DFT results

DFT-PBEsol run on SnSi3O8 (No. 65) finished: volume of the unit cell = 213.2 Å³, number of formula units Z = 2
PBEsol+SOC run on SrPdP (No. 194) finished: volume of the unit cell (Z = 2) = 128.9 Å³